DFT results

MS0 gives CdAgScTe3 [P1] a unit cell volume of 204.6 Å³, a number of atoms in the cell of 6 and a volume per atom of 34.11 Å³.
DFT-PBEsol gives AlScO3 [P3m1] a unit cell volume (Z = 1) of 55.31 Å³.